Simulation summary

Formula, Space group, Theory, Formation energy [eV per atom]
LaGeSi, P63/mmc, PBE, -0.57